{"compound": "NaCl-type calcium selenide", "method": "DFT-LDA", "cell volume (Z = 4) [Å³]": 194.2, "volume per atom [Å³]": 24.28}